Computed values

Crystal, Space group, Theory, Remark, Magnetic moment [μB per formula unit]
Y3BiTe2, P-3m1, r2SCAN+rVV10, -, 0.00
ZrV2Te4, C2/m, AM05, -, 0.00
Pb4Ho3ScO14, R-3m, DFT-r2SCAN, 4f moments left out, 0.00
CaCu2(BO3)2, I-42m, DFT-r2SCAN, -, 0.00
GdV2O4, Pnma, DFT-r2SCAN, -, 0.00
W3Ga2Si4, I4/mmm, r2SCAN+rVV10, -, 0.00
S-phase MgCuAl2, -, DFT-PBE, -, 0.00
rutile FeF2, P42/mnm, optB86b-vdW, in its own antiferromagnetic order, 0.00